NaNbSe2 (P6_3/mmc, hexagonal) by r2SCAN+SOC (remark: The undoped crystal's own electrons and holes change the coefficient by 10 μV/K or more up to 10¹⁸ per cm³ at 600 K and up to 10¹⁹ at 900 K, and the second set's often at heavier doping and lower temperature too. Those values hang on the gap, and on giving electrons and holes the same relaxation time. r2SCAN usually makes a gap too narrow. HSE06 gives these bands a gap of 0.97 eV) -> intrinsic carrier density at 600 K 1.3e+17 cm⁻³, intrinsic carrier density at 900 K 2.6e+18 cm⁻³
1T-HfTe2 (P-3m1) by HSE06+SOC -> intrinsic carrier density at 300 K 2e+20 cm⁻³, intrinsic carrier density at 600 K 2.4e+20 cm⁻³, intrinsic carrier density at 900 K 2.9e+20 cm⁻³
ordered Hg0.5Cd0.5O (C2/m, monoclinic) by r2SCAN+SOC (remark: The undoped crystal's own electrons and holes change the coefficient by 10 μV/K or more up to 10¹⁸ per cm³ at 900 K, and the second set's often at heavier doping and lower temperature too. Those values hang on the gap, and on giving electrons and holes the same relaxation time. r2SCAN usually makes a gap too narrow. HSE06 gives these bands a gap of 1.97 eV) -> intrinsic carrier density at 600 K 7.7e+15 cm⁻³, intrinsic carrier density at 900 K 3.7e+17 cm⁻³
TiMo2Se4S2 (P3m1, trigonal) by r2SCAN+SOC (remark: The undoped crystal's own electrons and holes change the coefficient by 10 μV/K or more up to 10²⁰ per cm³ at 300 K, up to 10²⁰ at 600 K and up to 10²¹ at 900 K, and the second set's often at heavier doping and lower temperature too. Those values, of which some even have their sign reversed, hang on the overlap, and on giving electrons and holes the same relaxation time. r2SCAN can close a real gap. HSE06 gives these bands a gap of 0.05 eV) -> intrinsic carrier density at 300 K 2.7e+20 cm⁻³, intrinsic carrier density at 600 K 3.8e+20 cm⁻³, intrinsic carrier density at 900 K 5.6e+20 cm⁻³